First-principles data

Crystal, Symmetry, Method, MLIP-predicted specific heat at constant pressure at 300 K [J/(mol K)], observed
La, Fm-3m, "a learned potential, quasi-harmonic to first order, at constant pressure, on a structure that the potential relaxed and DFT didn't", 24.8, "La (hexagonal, P63/mmc): heat capacity = 26.2 J/(mol K) (298 K)"
Li4Y3Pd4Sb4, P-43m, "a learned potential, quasi-harmonic to first order, at constant pressure, on a structure that the potential relaxed and DFT didn't", 352, -
Li2FeIO6, R-3, "PET-OMat, quasi-harmonic to first order, at constant pressure, on a structure that the potential relaxed and DFT didn't", 194, -
Na2ZnSiS4, I-42m, "PET-OMAD, quasi-harmonic to first order, at constant pressure (on a structure that the potential relaxed and DFT didn't)", 187.2, -
Y2Cu2In, P4/mbm, "a learned potential, quasi-harmonic to first order, at constant pressure, on a structure that the potential relaxed and DFT didn't", 123.0, -
Tm2Ag4Zn3, C2/m, "a learned potential, quasi-harmonic to first order, at constant pressure, on a structure that the potential relaxed and DFT didn't", 225.0, -
LiTcO4, Fd-3m, "a learned potential, quasi-harmonic to first order, at constant pressure, on a structure that the potential relaxed and DFT didn't", 112.2, -
La3Te4, I-43d, "a learned potential, quasi-harmonic to first order, at constant pressure, on a structure that the potential relaxed and DFT didn't", 175.7, -
LaZrP2, R-3m, "a learned potential, quasi-harmonic to first order, at constant pressure, on a structure that the potential relaxed and DFT didn't", 91.6, -
Y2Ag2Sn, P4/mbm, "a learned potential, quasi-harmonic to first order, at constant pressure, on a structure that the potential relaxed and DFT didn't", 124.5, -
PaOsSb, F-43m, "PET-MAD, quasi-harmonic to first order, at constant pressure (on a structure that the potential relaxed and DFT didn't)", 74.4, -
AgZnAl, Pnma, "a learned potential, quasi-harmonic to first order, at constant pressure, on a structure that the potential relaxed and DFT didn't", 74.7, -
Fe3TiO6, P1, "PET-OMat, quasi-harmonic to first order, at constant pressure, on a structure that the potential relaxed and DFT didn't", 204, -
Li4MnZr2Br12, Cmmm, "a learned potential, quasi-harmonic to first order, at constant pressure, on a structure that the potential relaxed and DFT didn't", 471, -
NaAgTe, P4/nmm, "a learned potential, quasi-harmonic to first order, at constant pressure, on a structure that the potential relaxed and DFT didn't", 76.8, -
Sc4Hf3Os5, P4/mmm, "a learned potential, quasi-harmonic to first order, at constant pressure, on a structure that the potential relaxed and DFT didn't", 283, -